Calculated properties

| Compound | Space group | Method | Result |
|---|---|---|---|
| AuCu3-type Sn3Y | Pm-3m, cubic | r2SCAN | spread of the superconducting gap over the Fermi surface in r2SCAN 14 %; coherence length without defects in r2SCAN 70 nm; London penetration depth without defects 39 nm; product of λ and the phonons' mean square energy in r2SCAN 107 meV²; logarithmic mean energy of the phonons that couple in r2SCAN 7.2 meV |
| In2Hg2Sr | I4/mmm, tetragonal | r2SCAN | spread of the superconducting gap over the Fermi surface in r2SCAN 27 %; coherence length without defects in r2SCAN 834 nm; London penetration depth without defects in r2SCAN 43 nm; product of λ and the phonons' mean square energy in r2SCAN 41 meV²; logarithmic mean energy of the phonons that couple in r2SCAN 5.8 meV |